Ac2CrO6Sc (P21/c, no. 14) by r2SCAN+U shifted to the HSE06 gap => refractive index at 589 nm approximately along c* 2.12, RI (λ = 589 nm, close to the ac-plane normal) 2.12, index of refraction at 589 nm along a principal axis tilted 4° from a 2.14
Li14N6O3P2 (P-3, no. 147), holes in the valence band by r2SCAN + spin-orbit coupling => Seebeck coefficient S at T = 900 K and doping concentration 1e+18 cm⁻³ 850 μV/K, Seebeck coefficient S at T = 900 K and doping concentration 1e+19 cm⁻³ 652 μV/K, Seebeck coefficient S at T = 900 K and doping concentration 1e+20 cm⁻³ 453 μV/K, Seebeck coefficient S at T = 900 K and doping concentration 1e+21 cm⁻³ 252 μV/K
HgIn4As4Se (R3m) by r2SCAN + spin-orbit coupling (remark: The undoped crystal's own electrons and holes change the coefficient by 10 μV/K or more up to 10¹⁹ per cm³ at 300 K, up to 10¹⁹ at 600 K and up to 10²⁰ at 900 K, and the second set's often at heavier doping and lower temperature too. Those values, of which some even have their sign reversed, hang on the gap, and on giving electrons and holes the same relaxation time. r2SCAN can close a real gap) => intrinsic conductivity normalised by the relaxation time τ at 300 K 0.36 ×10¹⁸ per Ω m s, intrinsic conductivity normalised by the relaxation time τ at 600 K 1.1 ×10¹⁸ per Ω m s, intrinsic conductivity normalised by the relaxation time τ at 900 K 2.0 ×10¹⁸ per Ω m s
ordered Zr0.5Ti0.5O2 (P2/c, no. 13), N(O), Wyckoff site 4g, x = 0.26, y = 0.44, z = 0.99 by HSE (remark: further charges may be stable) => (+3/-1) transition level above the valence band 1.99 eV, (+3/-1) transition level below the conduction band 2.75 eV